Computed values

compound; symmetry; system; method; result
SrGeP2O8; C2/m, #12; neutral Sr-site vacancy, at the Sr-rich extreme; r2SCAN meta-GGA; "unrelaxed formation energy 12.73 eV; change of net moment 0.0 μB"
Pb5S3Se2; Immm; -; evGW0@PBEsol; calculated smallest direct gap 0.455 eV